Calculated properties

r²SCAN+rVV10 gives BaAu2Sb2 in P4/nmm a number of 5p electrons per barium atom in filled states of 6.0, a normalized first moment of the occupied Ba 5p projected density of states about EF of -13.90 eV, a number of 5d electrons per gold atom in filled states of 9.7, a normalized first moment of the occupied Au 5d projected density of states about EF of -4.92 eV, a number of 5s electrons per antimony atom in filled states of 1.8 and a normalized first moment of the occupied Sb 5s projected density of states about EF of -9.55 eV.
r2SCAN predicts that GaCu₂BS₄ in I4̄ has a number of 3d electrons per copper atom in filled states of 9.8, a Cu 3d-band center vs. VBM (occupied states) of -1.90 eV, a number of 4s electrons per gallium atom in filled states of 1.0, a Ga 4s-band center vs. VBM (occupied states) of -8.67 eV, a number of 4p electrons per gallium atom in filled states of 1.7 and a number of 2p electrons per boron atom in filled states of 2.3.
r2SCAN predicts that Pd₈CuGa₂ intermetallic in Immm has a number of 4d electrons per palladium atom in filled states of 9.3, a normalized first moment of the occupied Pd 4d projected density of states about EF of -2.59 eV, a number of 3d electrons per copper atom in filled states of 9.7, a normalized first moment of the occupied Cu 3d projected density of states about EF of -2.11 eV, a number of 4s electrons per gallium atom in filled states of 1.1 and a normalized first moment of the occupied Ga 4s projected density of states about EF of -7.05 eV.
r²SCAN+rVV10 gives cesium protactinium arsenide (CsPaAs₂) in R3̄m a number of 5p electrons per cesium atom in filled states of 5.9, a Cs 5p-band center vs. VBM (occupied states) of -8.82 eV, a number of 6d electrons per protactinium atom in filled states of 2.9, a number of 5f electrons per protactinium atom in filled states of 1.6, a Pa 5f-band center vs. VBM (occupied states) of -0.51 eV and a number of 4s electrons per arsenic atom in filled states of 1.5.
r2SCAN predicts that Sc₄Pd₂AuIn intermetallic in R3̄m has a number of 3d electrons per scandium atom in filled states of 1.8, a normalized first moment of the occupied Sc 3d projected density of states about EF of -2.16 eV, a number of 4d electrons per palladium atom in filled states of 9.3, a normalized first moment of the occupied Pd 4d projected density of states about EF of -3.40 eV, a number of 5d electrons per gold atom in filled states of 9.6 and a normalized first moment of the occupied Au 5d projected density of states about EF of -5.53 eV.
r²SCAN+rVV10 predicts that Sr₆P₃N in R3̄ has a number of 3p electrons per phosphorus atom in filled states of 4.9, a P 3p-band center vs. VBM (occupied states) of -0.86 eV, a number of 2p electrons per nitrogen atom in filled states of 4.9 and a N 2p-band center vs. VBM (occupied states) of -0.59 eV.
r²SCAN+U predicts that Tl2NpO2F4 in C2/m has a number of 5f electrons per neptunium atom in filled states of 3.6, a Np 5f-band center vs. VBM (occupied states) of -1.46 eV, a number of 2p electrons per oxygen atom in filled states of 4.3, an O 2p-band center vs. VBM (occupied states) of -2.36 eV, a number of 2p electrons per fluorine atom in filled states of 5.5 and a F 2p-band center vs. VBM (occupied states) of -2.80 eV.
r²SCAN+U predicts that barium nickel palladium oxide (BaNiPdO₄) in Imma has a number of 5p electrons per barium atom in filled states of 5.7, a Ba 5p-band center vs. VBM (occupied states) of -11.16 eV, a number of 3d electrons per nickel atom in filled states of 8.2, a Ni 3d-band center vs. VBM (occupied states) of -3.32 eV, a number of 4d electrons per palladium atom in filled states of 7.9 and a Pd 4d-band center vs. VBM (occupied states) of -4.13 eV.
r²SCAN+U predicts that bismuth chromium oxide (BiCrO₃) in P2₁/c has a number of 2p electrons per oxygen atom in filled states of 5.0 and an O 2p-band center vs. VBM (occupied states) of -3.60 eV.
r²SCAN+U predicts that monoclinic trirutile Ta₂CrO₆ has a number of 3d electrons per chromium atom in filled states of 4.3, a Cr 3d-band center vs. VBM (occupied states) of -2.65 eV, a number of 5d electrons per tantalum atom in filled states of 2.3, a Ta 5d-band center vs. VBM (occupied states) of -7.06 eV, a number of 2p electrons per oxygen atom in filled states of 4.9 and an O 2p-band center vs. VBM (occupied states) of -5.82 eV.
r2SCAN gives Ba2InRhO6 in Fm-3m a number of 4d electrons per rhodium atom in filled states of 6.7, a normalized first moment of the occupied Rh 4d projected density of states about EF of -4.34 eV, a number of 2p electrons per oxygen atom in filled states of 5.1 and a normalized first moment of the occupied O 2p projected density of states about EF of -2.80 eV.
r2SCAN predicts that V₂CrRu intermetallic in P4/mmm has a number of 3d electrons per vanadium atom in filled states of 3.8, a normalized first moment of the occupied V 3d projected density of states about EF of -2.26 eV, a number of 3d electrons per chromium atom in filled states of 5.2, a normalized first moment of the occupied Cr 3d projected density of states about EF of -2.03 eV, a number of 4d electrons per ruthenium atom in filled states of 7.3 and a normalized first moment of the occupied Ru 4d projected density of states about EF of -3.52 eV.
r²SCAN+rVV10 gives C₆H₄BrHgNO₂ in C2/c a number of 2p electrons per nitrogen atom in filled states of 3.6, a N 2p-band center vs. VBM (occupied states) of -4.74 eV, a number of 1s electrons per hydrogen atom in filled states of 0.7, a H 1s-band center vs. VBM (occupied states) of -5.85 eV, a number of 5d electrons per mercury atom in filled states of 9.9 and a Hg 5d-band center vs. VBM (occupied states) of -5.17 eV.
r2SCAN predicts that strontium copper titanium sulfide (Sr₂CuTiS₅) in Cmc2₁ has a number of 3d electrons per copper atom in filled states of 9.5, a normalized first moment of the occupied Cu 3d projected density of states about EF of -2.54 eV, a number of 3d electrons per titanium atom in filled states of 2.5, a number of 3p electrons per sulfur atom in filled states of 5.0 and a normalized first moment of the occupied S 3p projected density of states about EF of -2.56 eV.
r2SCAN gives Ag6Al5 in Cm a number of 4d electrons per silver atom in filled states of 9.8, a normalized first moment of the occupied Ag 4d projected density of states about EF of -5.57 eV, a number of 3p electrons per aluminum atom in filled states of 2.4 and a normalized first moment of the occupied Al 3p projected density of states about EF of -4.16 eV.
r2SCAN gives Ca5Bi in Cmmm a number of 6s electrons per bismuth atom in filled states of 1.9, a normalized first moment of the occupied Bi 6s projected density of states about EF of -11.06 eV, a number of 6p electrons per bismuth atom in filled states of 4.9 and a normalized first moment of the occupied Bi 6p projected density of states about EF of -2.62 eV.
r2SCAN predicts that ordered Sc₃In₀.₅Al₁.₅ in P2₁/m has a number of 3p electrons per aluminum atom in filled states of 2.5 and a normalized first moment of the occupied Al 3p projected density of states about EF of -2.22 eV.
r²SCAN+rVV10 gives C17H18O4 in Cc a number of 2p electrons per carbon atom in filled states of 2.8, a C 2p-band center vs. VBM (occupied states) of -5.57 eV, a number of 1s electrons per hydrogen atom in filled states of 0.6, a H 1s-band center vs. VBM (occupied states) of -6.15 eV, a number of 2p electrons per oxygen atom in filled states of 4.3 and an O 2p-band center vs. VBM (occupied states) of -5.42 eV.
r²SCAN+rVV10 predicts that vanadium chloride (VCl₅) in P1̄ has a number of 3d electrons per vanadium atom in filled states of 3.5, a number of 3p electrons per chlorine atom in filled states of 5.2 and a Cl 3p-band center vs. VBM (occupied states) of -2.03 eV.
r2SCAN predicts that CaB₄S₇ in Pmn2₁ has a number of 2p electrons per boron atom in filled states of 2.4, a number of 3p electrons per sulfur atom in filled states of 4.4 and a S 3p-band center vs. VBM (occupied states) of -3.13 eV.
r²SCAN+U gives scandium gallium chromium oxide (ScGaCr₂O₆) in R3 a number of 3d electrons per scandium atom in filled states of 1.2, a Sc 3d-band center vs. VBM (occupied states) of -3.67 eV, a number of 4s electrons per gallium atom in filled states of 0.5, a Ga 4s-band center vs. VBM (occupied states) of -6.32 eV, a number of 4p electrons per gallium atom in filled states of 0.7 and a Ga 4p-band center vs. VBM (occupied states) of -4.63 eV.
r2SCAN gives SrPd₄In₆ intermetallic in P6̄m2 a number of 4d electrons per palladium atom in filled states of 9.4, a normalized first moment of the occupied Pd 4d projected density of states about EF of -3.15 eV, a number of 5s electrons per indium atom in filled states of 1.1, a normalized first moment of the occupied In 5s projected density of states about EF of -5.58 eV, a number of 5p electrons per indium atom in filled states of 2.1 and a normalized first moment of the occupied In 5p projected density of states about EF of -3.20 eV.
r²SCAN+rVV10 gives HfRb₂As₂S₆ in P3̄ a number of 3p electrons per sulfur atom in filled states of 4.7 and a S 3p-band center vs. VBM (occupied states) of -1.98 eV.
r2SCAN predicts that Sr3Mg3Sn8 in Immm has a number of 5s electrons per tin atom in filled states of 1.7, a normalized first moment of the occupied Sn 5s projected density of states about EF of -7.29 eV, a number of 5p electrons per tin atom in filled states of 3.1 and a normalized first moment of the occupied Sn 5p projected density of states about EF of -2.74 eV.
r²SCAN+U gives magnesium cobalt chromium oxide (Mg₃₀CoCrO₃₂) in P4/mmm a number of 3d electrons per cobalt atom in filled states of 7.9, a Co 3d-band center vs. VBM (occupied states) of -0.81 eV, a number of 3d electrons per chromium atom in filled states of 4.2, a Cr 3d-band center vs. VBM (occupied states) of -4.42 eV, a number of 2p electrons per oxygen atom in filled states of 5.5 and an O 2p-band center vs. VBM (occupied states) of -5.17 eV.
r2SCAN gives calcium titanium nitride (CaTiN₂) in Pmmn a number of 3d electrons per titanium atom in filled states of 2.3, a Ti 3d-band center vs. VBM (occupied states) of -2.98 eV, a number of 2p electrons per nitrogen atom in filled states of 4.4 and a N 2p-band center vs. VBM (occupied states) of -2.36 eV.
r2SCAN gives rhodium vanadium sulfide (RhV₄S₈) in P1̄ a number of 4d electrons per rhodium atom in filled states of 7.8, a normalized first moment of the occupied Rh 4d projected density of states about EF of -3.33 eV, a number of 3d electrons per vanadium atom in filled states of 3.7, a normalized first moment of the occupied V 3d projected density of states about EF of -2.45 eV, a number of 3p electrons per sulfur atom in filled states of 4.5 and a normalized first moment of the occupied S 3p projected density of states about EF of -3.72 eV.
r2SCAN predicts that GdO₂H₂Cl in P2₁/m has a number of 1s electrons per hydrogen atom in filled states of 0.3, a H 1s-band center vs. VBM (occupied states) of -5.29 eV, a number of 3p electrons per chlorine atom in filled states of 5.5 and a Cl 3p-band center vs. VBM (occupied states) of -1.37 eV.
r2SCAN predicts that potassium chromium oxide (K₂Cr₂O₇) in C2/c has a number of 3p electrons per potassium atom in filled states of 6.0, a K 3p-band center vs. VBM (occupied states) of -10.57 eV, a number of 3d electrons per chromium atom in filled states of 3.9, a Cr 3d-band center vs. VBM (occupied states) of -3.38 eV, a number of 2p electrons per oxygen atom in filled states of 4.7 and an O 2p-band center vs. VBM (occupied states) of -1.86 eV.
r2SCAN gives Ca₃Ag₆Sn₅ intermetallic in Immm a number of 4d electrons per silver atom in filled states of 9.8, a normalized first moment of the occupied Ag 4d projected density of states about EF of -5.10 eV, a number of 5s electrons per tin atom in filled states of 1.6, a normalized first moment of the occupied Sn 5s projected density of states about EF of -7.46 eV, a number of 5p electrons per tin atom in filled states of 3.4 and a normalized first moment of the occupied Sn 5p projected density of states about EF of -2.55 eV.
r²SCAN+rVV10 gives potassium samarium uranium selenide (K₂Sm₂USe₆) in C2/m a number of 4p electrons per selenium atom in filled states of 4.7 and a Se 4p-band center vs. VBM (occupied states) of -2.21 eV.
r2SCAN gives cobalt silicide (Co₃Si) in P6₃/mmc a number of 3d electrons per cobalt atom in filled states of 7.9, a normalized first moment of the occupied Co 3d projected density of states about EF of -2.59 eV, a number of 3p electrons per silicon atom in filled states of 3.1 and a normalized first moment of the occupied Si 3p projected density of states about EF of -5.11 eV.